Simulation summary

With r²SCAN, we obtain for Sc3Ni8Pd (R3m) a net magnetization of 0.14 μB/atom. Calculations on ordered Hf₀.₂₅Zr₀.₅Ti₀.₂₅Pt (P1) with r²SCAN yield a net magnetization of 0.00 μB/atom. Calculations on RhBiSb (P21/c) with r²SCAN yield a net magnetization of 0.00 μB/atom. With HSE06, we obtain for Cu₁₆Mg₇FeO₃₂ (P1) (remark: the magnetic order is undecided) a net magnetization of 0.07 μB/atom. Calculations on ordered Mg₀.₇₅Zn₀.₂₅S (P-43m) with r2SCAN+rVV10 yield a net magnetization of 0.00 μB/atom. With r²SCAN, we obtain for ordered Ta₀.₅Nb₀.₅Ir₃ (Fm-3m) a net magnetization of 0.00 μB/atom. With r²SCAN, we obtain for Sc₅ZrRu₄ (P4/mmm) a net magnetization of 0.07 μB/atom. Calculations on Ti2CuH2 (I4/mmm) with r²SCAN yield a net magnetization of 0.00 μB/atom. With r2SCAN+rVV10, we obtain for Hg₃TeO₆ (Ia-3d) a net magnetization of 0.00 μB/atom. With r²SCAN, we obtain for ZrCr₂ (Fd-3m) (at the lattice parameters of TaCr₂) a net magnetization of 0.00 μB/atom. Calculations on Tl2Cr3Te6 (C2/m) with r²SCAN (remark: the magnetic order is undecided) yield a net magnetization of 0.77 μB/atom. Calculations on CdTh₅Se₄ (R-3m) with r2SCAN+rVV10 yield a net magnetization of 0.00 μB/atom. With r2SCAN+U, we obtain for K₂U₃WO₁₂ (P-1) a net magnetization of 0.00 μB/atom. With r²SCAN, we obtain for CaPt₃Ge (P4/nmm) a net magnetization of 0.00 μB/atom. With r²SCAN, we obtain for kagome iron monostannide (P6/mmm) a net magnetization of 1.20 μB/atom. Calculations on Al₃MoO₆ (R3) with r2SCAN+U yield a net magnetization of 0.00 μB/atom. Calculations on CsAmS₄ (P4/nbm) with r2SCAN+rVV10 yield a net magnetization of 1.00 μB/atom. Calculations on AgCuPO4 (Pbca) with r2SCAN+U yield a net magnetization of 0.00 μB/atom. With r²SCAN, we obtain for L12 ScGa₃ (Pm-3m) a net magnetization of 0.00 μB/atom. Calculations on Rh₂Co₃ (Fmmm) with WC yield a net magnetization of 1.25 μB/atom. With r²SCAN, we obtain for YIr(BO3)2 (R-3) a net magnetization of 0.00 μB/atom. Calculations on Hg5Te4Se (R3m) with r2SCAN+rVV10 yield a net magnetization of 0.00 μB/atom. With optB88-vdW, we obtain for VMoSSe₃ (P3m1) (at the lattice parameters of NbMoSSe₃) a net magnetization of 0.15 μB/atom. Calculations on CsKrF3 (Cmmm) with r²SCAN yield a net magnetization of 0.00 μB/atom.